Q: What does r2SCAN+rVV10 give for NaYbTeBr (P4/mmm, no. 123)?
A: The cell volume per atom is 28.9 Å³/atom.

Q: What does r2SCAN give for SrNb2O6 (Pmm2, no. 25) (element: Li)?
A: The mean potential for lithium intercalation is 1.57 V.

Task: estimate the PBEsol result for CsCl-type BeNi.
Answer: N(E) within ~0.2 eV of EF 0.471 states/eV per atom, mean Fermi speed 4.286 10⁵ m/s, intraband plasma frequency ωp (isotropic average) 6.518 eV and direction-averaged ρλ 6.699 10⁻¹⁶ Ω m²

Q: What does r2SCAN give for Hg2Si2O5 (C2, no. 5)?
A: The net spin moment is 0.00 μB/atom.